r2SCAN+rVV10 gives CdSe(110) (F-43m) on GeTe(100) (Fm-3m) an interfacial work of separation of 0.47 J/m^2, a shortest interfacial contact distance of 2.71 Å and an interfacial dipole energy of 0.34 eV.
r2SCAN+rVV10 predicts that InGaO3(0001) (P6_3/mmc) on Ba3V2O8(0001) (R-3m) has an interfacial work of separation of 0.250 J/m^2, a shortest interfacial contact distance of 2.94 Å and an interfacial dipole energy of -0.427 eV.
r2SCAN+rVV10 gives MoTe2(0001) (P6_3/mmc) on Ba2PbO4(001) (I4/mmm) an interfacial work of separation of 0.408 J/m^2, a shortest interfacial contact distance of 3.52 Å and an interfacial dipole energy of 0.754 eV.
r2SCAN+rVV10 predicts that Fm-3m MgO(100) on P-42m AgIn5Se8(001) has an interfacial work of separation of 0.430 J/m^2, a shortest interfacial contact distance of 2.38 Å and an interfacial dipole energy of -0.321 eV.
r2SCAN+rVV10 predicts that IrO2(101) (P4_2/mnm) on MoSe2(0001) (P6_3/mmc) (remark: this method failed a lab check: work of separation) has an interfacial work of separation of 0.55 J/m^2.
r2SCAN+rVV10 predicts that TiAl(101) on MgF2(100) (rutile structure) (remark: this method failed a lab check: a work of adhesion's change between two substrates) has an interfacial work of separation of 0.48 J/m^2, a work of adhesion W_ad (at most 2γ_metal) of 0.48 J/m^2 and a wetting angle θ of 140 °.
r2SCAN+rVV10 gives NiF2(100) (P4_2/mnm) on Ca4Sb2O(001) (I4/mmm) an interfacial work of separation of 1.19 J/m^2, a shortest interfacial contact distance of 2.14 Å and an interfacial dipole energy of 1.81 eV.
r2SCAN+rVV10 gives Mo-terminated CuAl2-structured Mo2B(001) covered by Ag(001) an interfacial work of separation of 2.94 J/m^2, a work of adhesion W_ad (at most 2γ_metal) of 2.59 J/m^2, a wetting angle θ of 0 ° and an interfacial distance of 2.23 Å.
r2SCAN+rVV10 gives PdCoO2(0001) (R-3m) on Ba3Nb2O8(0001) (R-3m) (remark: this method failed a lab check: work of separation) an interfacial work of separation of 1.15 J/m^2.
r2SCAN+rVV10 predicts that Ni2Si(001) (Pnma) on ScTaO4(110) (P2/c) (remark: this method failed a lab check: work of separation) has an interfacial work of separation of 1.74 J/m^2.
r2SCAN+rVV10 gives BaF2(111) (Fm-3m) on Zn2SiO4(21-31) (R-3) an interfacial work of separation of 0.789 J/m^2, a shortest interfacial contact distance of 1.88 Å and an interfacial dipole energy of -1.29 eV.
r2SCAN+rVV10 gives Fm-3m Pb(100) on I4/m Ti5Se4(110) an interfacial work of separation of 0.737 J/m^2, a shortest interfacial contact distance of 3.04 Å and a Φ(film) − Φ(substrate) of 0.225 eV.
r2SCAN+rVV10 predicts that YSi2(11-20) (P6/mmm) on BaMg2As2(0001) (P-3m1) (remark: this method failed a lab check: work of separation) has an interfacial work of separation of 0.96 J/m^2.
r2SCAN+rVV10 predicts that F-43m ZnTe(110) on F-43m CdSe(110) has an interfacial work of separation of 0.94 J/m^2, a shortest interfacial contact distance of 2.45 Å and a dipole at the interface of 0.01 eV.
r2SCAN+rVV10 predicts that YOF(01-12) (R-3m) on Pr2O3(0001) (P-3m1), coincidence cell 2 has an interfacial work of separation of 2.10 J/m^2, a shortest interfacial contact distance of 2.32 Å and an interfacial dipole energy of 0.860 eV.
r2SCAN+rVV10 gives SnO2(101) (P4_2/mnm) on Ga2O3(100) (C2/m) an interfacial work of separation of 1.26 J/m^2, a shortest interfacial contact distance of 1.89 Å and an interfacial dipole energy of 0.83 eV.
r2SCAN+rVV10 predicts that NiMnSb(100) (F-43m) on CdTe(100) (F-43m) (remark: this method failed a lab check: work of separation) has an interfacial work of separation of 1.62 J/m^2.
r2SCAN+rVV10 predicts that Pnna BiNbO4(010) on Fdd2 PdF4(100) has an interfacial work of separation of 1.02 J/m^2, a shortest interfacial contact distance of 2.28 Å and an interfacial dipole energy of -5.52 eV.
r2SCAN+rVV10 predicts that wurtzite-structured AlN(10−10) covered by Ba(110) (remark: this method failed its lab check) has an interfacial work of separation of 1.53 J/m^2, a work of adhesion W_ad (at most 2γ_metal) of 0.80 J/m^2 and a wetting angle θ of 0 °.
r2SCAN+rVV10 gives PbS(111) (Fm-3m) on NdCuS2(001) (P2_1/c) an interfacial work of separation of 0.499 J/m^2, a shortest interfacial contact distance of 2.76 Å and an interfacial dipole energy of -0.606 eV.
r2SCAN+rVV10 predicts that Pnma TiSi(110) on Pnma Sr3SiO(100) (remark: this method failed a lab check: work of separation) has an interfacial work of separation of 1.54 J/m^2.
r2SCAN+rVV10 predicts that MgF2(110) (P4_2/mnm) on ZnIn2Te4(100) (I-4) has an interfacial work of separation of 0.13 J/m^2, a shortest interfacial contact distance of 2.94 Å and an interfacial dipole energy of 0.08 eV.
r2SCAN+rVV10 predicts that Cmcm ScSi(010) on Pnma Bi2S3(100) (remark: this method failed a lab check: work of separation) has an interfacial work of separation of 1.45 J/m^2.
r2SCAN+rVV10 gives LaLuO3(001) (Pnma) on PbS(110) (Fm-3m) an interfacial work of separation of 1.16 J/m^2, a shortest interfacial contact distance of 2.29 Å and an interfacial dipole energy of -0.56 eV.